HSE06 run on BaTa2O6 (Pbam) finished: bulk modulus K at the HSE06 level = 134 GPa, G_HSE06 = 71 GPa, HSE06 Young's modulus = 181 GPa